First-principles data

Within r²SCAN, orthorhombic Ni5CuAl6 in #65 is found to have a reflection dip wavelength λ_dip of 650 nm and a dip reflectance of 29 %.
hexagonal Sc3Ag2In3 in #189 was studied in r²SCAN, where its reflection dip wavelength λ_dip equals 430 nm and its dip reflectance equals 45 %.
orthorhombic La2Pd5 in #66 was studied in r²SCAN, where its reflection dip wavelength λ_dip equals 520 nm and its dip reflectance equals 43 %.
rhombohedral Ca3ScAl8 in #160 was studied in r²SCAN, where its reflection dip wavelength λ_dip equals 720 nm and its dip reflectance equals 52 %.
Within r²SCAN, tetragonal CaTi2Rh3 in #123 is found to have a reflection dip wavelength λ_dip of 560 nm and a dip reflectance of 44 %.
Within r²SCAN, Na2Ca2Ta3O10 in I4/mmm is found to have a reflection dip wavelength λ_dip of 640 nm and a dip reflectance of 4 %.
Within r²SCAN, trigonal Mg7Pd2Zn in #156 is found to have a reflection dip wavelength λ_dip of 690 nm and a dip reflectance of 68 %.
tetragonal ScIr2Ga in #123 was studied in r²SCAN, where its reflection dip wavelength λ_dip equals 400 nm and its dip reflectance equals 38 %.
Within r²SCAN, tetragonal HfPdPt in #107 is found to have a reflection dip wavelength λ_dip of 500 nm and a dip reflectance of 37 %.
tetragonal MgPt9Zn2 in #123 was studied in r²SCAN, where its reflection dip wavelength λ_dip equals 630 nm and its dip reflectance equals 63 %.
orthorhombic Hf4C2Sb in #63 was studied in r²SCAN, where its reflection dip wavelength λ_dip equals 490 nm and its dip reflectance equals 38 %.
Within r²SCAN, orthorhombic Mg3Ru in #59 is found to have a reflection dip wavelength λ_dip of 440 nm and a dip reflectance of 48 %.
La2MgAg in P4/mmm was studied in r²SCAN, where its reflection dip wavelength λ_dip equals 560 nm and its dip reflectance equals 52 %.
hexagonal Ba2PdCuSb2 in #187 was studied in r2SCAN+rVV10, where its reflection dip wavelength λ_dip equals 440 nm and its dip reflectance equals 25 %.
Within r²SCAN, tetragonal CaRu2SiP in #107 is found to have a reflection dip wavelength λ_dip of 410 nm and a dip reflectance of 33 %.
tetragonal HfCuGa2 in #123 was studied in r²SCAN, where its reflection dip wavelength λ_dip equals 660 nm and its dip reflectance equals 48 %.
tetragonal Sc2Ir5GeB2 in #127 was studied in r²SCAN, where its reflection dip wavelength λ_dip equals 670 nm and its dip reflectance equals 44 %.
Within r²SCAN, rhombohedral Sc2Ag2C in #166 is found to have a reflection dip wavelength λ_dip of 730 nm and a dip reflectance of 47 %.
Within r²SCAN, monoclinic Sc2MgAg6 in #12 is found to have a reflection dip wavelength λ_dip of 400 nm and a dip reflectance of 45 %.
Within r2SCAN+rVV10, tetragonal CaY4Te5 in #87 is found to have a reflection dip wavelength λ_dip of 510 nm and a dip reflectance of 9 %.
Within r²SCAN, rhombohedral Hf4RhIr2 in #166 is found to have a reflection dip wavelength λ_dip of 440 nm and a dip reflectance of 36 %.
orthorhombic Li5ScPd6 in #65 was studied in r²SCAN, where its reflection dip wavelength λ_dip equals 650 nm and its dip reflectance equals 59 %.
TiCoNiGa in F-43m was studied in r²SCAN, where its reflection dip wavelength λ_dip equals 480 nm and its dip reflectance equals 40 %.
Mg2Ag6Zn3 in C2/m was studied in r²SCAN, where its reflection dip wavelength λ_dip equals 530 nm and its dip reflectance equals 67 %.
monoclinic SrAg2Sn2 in #12 was studied in r²SCAN, where its reflection dip wavelength λ_dip equals 690 nm and its dip reflectance equals 37 %.
Within r²SCAN, tetragonal SrRhPdSn2 in #119 is found to have a reflection dip wavelength λ_dip of 460 nm and a dip reflectance of 36 %.
hexagonal LaAu2Al3 in #191 was studied in r²SCAN, where its reflection dip wavelength λ_dip equals 620 nm and its dip reflectance equals 57 %.
Within r²SCAN, hexagonal Sc6CuSn2 in #189 is found to have a reflection dip wavelength λ_dip of 400 nm and a dip reflectance of 37 %.
orthorhombic TiPd2Pt3 in #65 was studied in r²SCAN, where its reflection dip wavelength λ_dip equals 720 nm and its dip reflectance equals 60 %.
cubic LaMgZn2 in #225 was studied in r²SCAN, where its reflection dip wavelength λ_dip equals 510 nm and its dip reflectance equals 53 %.
tetragonal Pd2InO4 in #88 was studied in r²SCAN, where its reflection dip wavelength λ_dip equals 660 nm and its dip reflectance equals 20 %.
tetragonal Ru4PdGa5 in #123 was studied in r²SCAN, where its reflection dip wavelength λ_dip equals 630 nm and its dip reflectance equals 36 %.